First-principles data

ScInN2 in P3m1, -1% biaxial strain in the (0001) plane
functional: LDA
energy relative to the unstrained cell: 1.959 meV/atom
mean in-plane stress, positive in tension: -2.186 GPa

SrGaSiH in P3m1, -1% biaxial strain in the (0001) plane
functional: r²SCAN+D3(BJ)
energy relative to the unstrained cell: 2.471 meV/atom
mean in-plane stress, positive in tension: -1.919 GPa

orthorhombic ZnCdGe4O10 in Amm2, -0.8% biaxial strain in the (001) plane
functional: PET-OMAD-S+D3(BJ) (machine-learned potential)
remark: doubtful: it relaxed to a cell whose proportions differ from the given one's by over 8%
energy relative to the unstrained cell: 0.876 meV/atom
mean in-plane stress, positive in tension: -1.583 GPa

rock-salt SrSe in Fm-3m, -1.5% biaxial strain in the (001) plane
functional: WC
energy relative to the unstrained cell: 5.158 meV/atom
mean in-plane stress, positive in tension: -1.965 GPa

rhombohedral LaKS2 in R-3m, +1.5% biaxial strain in the (0001) plane
functional: PBEsol
energy relative to the unstrained cell: 3.432 meV/atom
mean in-plane stress, positive in tension: 1.326 GPa

fluorite-type CoSi2 in Fm-3m, -3% uniaxial strain along [001], other dimensions held
functional: GFN1-xTB (tight binding)
energy relative to the unstrained cell: 9.022 meV/atom
uniaxial stress, positive in tension: -7.615 GPa

tetragonal Pt2Si in I4/mmm, +0.5% biaxial strain in the (001) plane
functional: MACE-MPA-0 (machine-learned potential)
remark: doubtful
energy relative to the unstrained cell: 0.489 meV/atom
mean in-plane stress, positive in tension: 1.009 GPa

zinc-blende AlAs in F-43m, -1% uniaxial strain along [111]
functional: GFN1-xTB (tight binding)
energy relative to the unstrained cell: 0.660 meV/atom
uniaxial stress, positive in tension: -0.971 GPa

rock-salt SrS, +2.4% uniaxial strain along [111]
functional: r²SCAN
energy relative to the unstrained cell: 3.175 meV/atom
uniaxial stress, positive in tension: 1.744 GPa

W2SeTe3 in P3m1, +1.2% biaxial strain in the (0001) plane
functional: rVV10
energy relative to the unstrained cell: 3.404 meV/atom
mean in-plane stress, positive in tension: 1.771 GPa

B2 AlCo, -1% biaxial strain in the (001) plane
functional: PET-OMAD-S (machine-learned potential)
energy relative to the unstrained cell: 2.107 meV/atom
mean in-plane stress, positive in tension: -2.934 GPa

zinc-blende CdSe, +2.4% biaxial strain in the (111) plane, other dimensions held
functional: Stillinger-Weber (force field)
energy relative to the unstrained cell: 12.54 meV/atom
mean in-plane stress, positive in tension: 2.896 GPa

SnSi3 in P3m1, +3.6% uniaxial strain along [1-100]
functional: GFN1-xTB (tight binding)
energy relative to the unstrained cell: 8.755 meV/atom
uniaxial stress, positive in tension: 3.274 GPa

trigonal Ge7Si5 in P3m1, -3% biaxial strain in the (10-10) plane
functional: PBE
energy relative to the unstrained cell: 22.62 meV/atom
mean in-plane stress, positive in tension: -5.596 GPa

rhombohedral Y2C in R-3m, -1% biaxial strain in the (0001) plane
functional: PET-MAD-S 1.6 (machine-learned potential)
energy relative to the unstrained cell: 2.174 meV/atom
mean in-plane stress, positive in tension: -1.579 GPa

Si5CGe4 in I-4m2, +2% biaxial strain in the (001) plane, other dimensions held
functional: GFN1-xTB (tight binding)
energy relative to the unstrained cell: 10.31 meV/atom
mean in-plane stress, positive in tension: 3.967 GPa

tetragonal PbHfBa2O6 in P4/mmm, +1.5% biaxial strain in the (001) plane, other dimensions held
functional: PBEsol
energy relative to the unstrained cell: 6.678 meV/atom
mean in-plane stress, positive in tension: 4.967 GPa

zinc-blende AlP, +0.8% biaxial strain in the (110) plane
functional: WC
energy relative to the unstrained cell: 1.366 meV/atom
mean in-plane stress, positive in tension: 1.387 GPa

altaite (PbTe), +0.75% biaxial strain in the (001) plane
functional: PBEsol
energy relative to the unstrained cell: 1.464 meV/atom
mean in-plane stress, positive in tension: 0.930 GPa

Mg2Si in Fm-3m, -3% uniaxial strain along [001]
functional: r²SCAN+rVV10
energy relative to the unstrained cell: 7.478 meV/atom
uniaxial stress, positive in tension: -3.811 GPa

trigonal SiGe in P-3m1, +1.2% uniaxial strain along [0001]
functional: Tersoff (force field)
energy relative to the unstrained cell: 1.504 meV/atom
uniaxial stress, positive in tension: 1.886 GPa

CaC2-type YC2, -3% uniaxial strain along [001]
functional: PET-OMat-S (machine-learned potential)
energy relative to the unstrained cell: 19.25 meV/atom
uniaxial stress, positive in tension: -15.85 GPa

rhombohedral KO3Br in R3m, +3.6% biaxial strain in the (0001) plane
functional: vdW-DF-cx
energy relative to the unstrained cell: 6.001 meV/atom
mean in-plane stress, positive in tension: 1.511 GPa

rhombohedral ZnGeN2 in R3m, -0.8% biaxial strain in the (0001) plane
functional: PET-OMAD-S (machine-learned potential)
energy relative to the unstrained cell: 1.668 meV/atom
mean in-plane stress, positive in tension: -2.901 GPa

rhombohedral AlBNP in R3m, +1.5% shear strain between [1-100] and [0001]
functional: vdW-DF2
energy relative to the unstrained cell: 0.770 meV/atom
shear stress: 1.330 GPa

wurtzite InN in P63mc, +3.6% uniaxial strain along [11-20], other dimensions held
functional: PET-MAD-S 1.6 (machine-learned potential)
energy relative to the unstrained cell: 13.09 meV/atom
uniaxial stress, positive in tension: 7.367 GPa

monoclinic PtTiZr2Si4 in Pm, +2% biaxial strain in the (100) plane
functional: CHGNet 0.3.0 (machine-learned potential)
energy relative to the unstrained cell: 3.629 meV/atom
mean in-plane stress, positive in tension: 1.785 GPa

zinc-blende CdTe in F-43m, +1% biaxial strain in the (001) plane
functional: LAK
energy relative to the unstrained cell: 0.882 meV/atom
mean in-plane stress, positive in tension: 0.402 GPa

zinc-blende ZnO, +3% biaxial strain in the (111) plane
functional: PBE+D3
energy relative to the unstrained cell: 15.32 meV/atom
mean in-plane stress, positive in tension: 6.578 GPa

trigonal ZnCd2MgO4 in P3m1, -3% biaxial strain in the (0001) plane
functional: MACE-MPA-0+D3(BJ) (machine-learned potential)
energy relative to the unstrained cell: 11.36 meV/atom
mean in-plane stress, positive in tension: -4.461 GPa

fluorite CdF2, -3% uniaxial strain along [001]
functional: PET-MAD-S 1.6 (machine-learned potential)
energy relative to the unstrained cell: 5.748 meV/atom
uniaxial stress, positive in tension: -4.789 GPa

monoclinic GaIn3N4 in Pm, +1.2% shear strain between [010] and [100]
functional: PBEsol
energy relative to the unstrained cell: 0.349 meV/atom
shear stress: 0.646 GPa